DFT results

r2SCAN meta-GGA predicts that Na$_3$GaF$_6$ (Fm$\bar{3}$m) has a volume of the conventional unit cell of 516.9 Å³ and a number of atoms in the cell of 40. rVV10 predicts that C$_6$H$_2$B$_2$Cl$_2$Se$_4$ (P$\bar{1}$) has a volume of the conventional unit cell of 299.7 Å³, a number of atoms in the cell of 16 and a volume per atom of 18.73 Å³. HSE06 hybrid DFT gives ZnO (R3m) a volume of the conventional unit cell (hexagonal axes, Z = 12) of 286.5 Å³. r2SCAN meta-GGA gives YZrAl (P4/nmm) a volume of the conventional unit cell (Z = 2) of 149.9 Å³. r2SCAN+rVV10 gives spinel MgAl$_2$S$_4$ a volume of the conventional unit cell (Z = 8) of 1048 Å³. TM gives ZrCu2SiGe (Cmcm) a volume of the conventional unit cell (Z = 4) of 291.2 Å³ and a volume per atom of 14.56 Å³. r2SCAN+U gives CrTaO4 (P2/c) a volume of the conventional unit cell of 128.3 Å³ and a number of atoms in the cell of 12. r2SCAN+rVV10 predicts that CsAlBr4 (Pnma) has a volume of the conventional unit cell of 875.8 Å³ and a number of atoms in the cell of 24.